{"formula": "KSn(SO4)F (100)", "sg": "P-1", "xc": "r2SCAN+rVV10", "E_vac − E_CBM (semilocal DFT) [eV]": 1.50, "surface ionization potential (semilocal DFT) [eV]": 5.57}